crystal  space group  case  functional  result
Fm-3m ThP(100) on P4/nmm BiOBr(001)  -  -  r2SCAN+rVV10  shortest distance across 3.08 Å
Zn(H₂PO₄)₂·2H₂O  P2₁/c  -  r2SCAN+rVV10  hole density of states mass 9.6 m_e; effective density of valence states at 300 K 7.4e+20 per cm³; distance to the next valence band 0.00 eV
Sr₂SnO₄  P4₂/ncm  biaxially strained by +3.6% in the (001) plane  r2SCAN  mean electron mass 0.41 m_e
AgGa₄P₃Se₂  C2  -  r2SCAN+rVV10  net moment 0.0 μB/atom
CeRuAsO  P4/nmm  -  r2SCAN  net moment 0.2 μB/atom
cubic ZrN(100) on tetragonal MgF₂(100)  -  -  r2SCAN+rVV10  shortest distance across 2.28 Å; interface dipole -1.34 eV
Rb₂CuCl₄  P4/mmm  -  r2SCAN+rVV10  calculated band gap 1.3 eV
CdZnO2  P21  -  r2SCAN  hole mass (along a) 0.72 m_e; hole mass (along b) 2.8 m_e; hole mass (normal to the ab plane) 29 m_e